First-principles data

At the r²SCAN level, Zr10Ga3Sb3 (P-62m) shows a Drude plasma frequency of 2.41 eV, a vF,rms of 3.25 ×10⁵ m/s, an interconnect figure of merit ρλ of 29.3 ×10⁻¹⁶ Ω m², a ħω_p,min of 2.12 eV, a largest principal value of ωp of 2.89 eV and a ρλ along the most favorable axis of 22.1 ×10⁻¹⁶ Ω m².